{"compound": "tetragonal SrAtF", "space_group": "P4/nmm, No. 129", "method": "r2SCAN+rVV10", "mean Bader charge (Sr) [e]": 1.62, "mean Bader charge (At) [e]": -0.74, "mean Bader charge (F) [e]": -0.88}